Task: estimate the r²SCAN+U result for Ni2(SO4)3 in R-3.
Answer: shear elastic modulus 36.7 GPa, Young modulus 85.0 GPa, Poisson's ratio (μ) 0.16, ρ 3.23 g/cc, K 41.1 GPa and A^U 0.22

Q: What does r²SCAN+rVV10 give for monoclinic titanium triselenide in P2$_1$/m?
A: The bulk modulus is 39 GPa.

Task: estimate the r²SCAN result for monoclinic YScW$_2$C$_3$ in Cm.
Answer: DOS-weighted average of E − E$_F$ over occupied C 2p states -3.86 eV

Task: estimate the r²SCAN+U+rVV10 result for orthorhombic (NH$_4$)$_2$FeCl$_5$·H$_2$O in Pnma.
Answer: m$_h$* along c 0.73 mₑ